{"formula": "Sc3Rh2Zn", "sg": "P4/mmm", "xc": "r²SCAN", "Re(ε) at 633 nm": -4.1, "imaginary part of the dielectric constant at a wavelength of 633 nm": 13}
{"formula": "CaIr2P2", "sg": "P3_221", "case": "S_{P} center", "xc": "r2SCAN with HSE06 band edges", "charge-state transition level (-1/+1) referenced to the VBM [eV]": 0.59, "charge-state transition level (-1/+1) under the CBM [eV]": 0.13}